| compound | space group | theory | G0W0 quasiparticle lifetime of electrons 2 eV above the Fermi level [fs] | G0W0 electron inelastic mean free path at 2 eV [nm] | G0W0 electron inelastic mean free path at 5 eV [nm] | τ_h at 2 eV (G₀W₀) [fs] | hot-hole inelastic mean free path λ_h at 2 eV from one-shot GW [nm] |
|---|---|---|---|---|---|---|---|
| S4 Y3 | Pm-3m | G0W0 from r2SCAN | 4.9 | 3.5 | 0.9 | 15.7 | 4.9 |
| Ti2 Zr1 | P6/mmm | G0W0 from r2SCAN | 3.3 | 0.9 | 0.3 | 2.8 | 0.8 |